Computed values

cubic GaN doped with magnesium to a concentration of 10^17.9 cm⁻³ and grown at 1200 °C, anion share 1 and a hydrogen pressure of 10^0 bar | r²SCAN (remark: hydrogen from H2 or its compound with the anion, whichever gives it the lower chemical potential) | Fermi level at 300 K: 0.140 eV
magnesium-doped GaN containing 29 mol% AlN, with a dopant concentration of 10^18 cm⁻³, after growth in 10^0 bar of hydrogen at 900 °C and anion share 1 followed by annealing at 900 °C | r²SCAN (remark: hydrogen from H2 or its compound with the anion, whichever gives it the lower chemical potential) | Fermi level at 300 K: 0.182 eV
SnO2 with 45% GeO2, doped with 10^15.3 cm⁻³ Ga, grown at 1000 °C with anion share 0.8 and 10^0 bar of hydrogen, annealed at 900 °C | r²SCAN (remark: hydrogen from H2 or its compound with the anion, whichever gives it the lower chemical potential) | Fermi level at 300 K: 0.258 eV | acceptor level: 0.131 eV | log10 of the solubility per cm³: 19.07 | supersaturation: -1.38 eV
magnesium-doped AlN with a dopant concentration of 10^16.1 cm⁻³, annealed at 600 °C after growth at 1100 °C, an anion share of 1 and a hydrogen partial pressure of 10^0 bar | r²SCAN (remark: hydrogen from H2 or its compound with the anion, whichever gives it the lower chemical potential) | Fermi level at 300 K: 0.278 eV | acceptor level: 0.309 eV